Calculated properties

tetragonal Pt3Zn2 [P4/mmm]
functional: DFT-r2SCAN
Pt-5d N(E_F) per eV per Pt atom: 0.47
Zn-3d N(E_F) per eV per Zn atom: 0.009

hexagonal Ba4RhCuZn2 [P-6m2]
functional: r2SCAN+rVV10
Ba-5d N(E_F) per eV per Ba atom: 0.74
Rh-4d N(E_F) per eV per Rh atom: 0.37
Cu-3d N(E_F) per eV per Cu atom: 0.042
Zn-3d N(E_F) per eV per Zn atom: 0.006

Ag2AlTeSe4 [P1]
functional: r2SCAN+rVV10
Ag-4d N(E_F) per eV per Ag atom: 0.17
Al-3p N(E_F) per eV per Al atom: 0.044
Te-5s N(E_F) per eV per Te atom: 0.018
Te-5p N(E_F) per eV per Te atom: 0.86
Se-4p N(E_F) per eV per Se atom: 0.38

rhombohedral CaHfBi2 [R-3m]
functional: r2SCAN+rVV10
Ca-3d N(E_F) per eV per Ca atom: 0.12
Hf-5d N(E_F) per eV per Hf atom: 0.37
Bi-6s N(E_F) per eV per Bi atom: 0.002
Bi-6p N(E_F) per eV per Bi atom: 0.12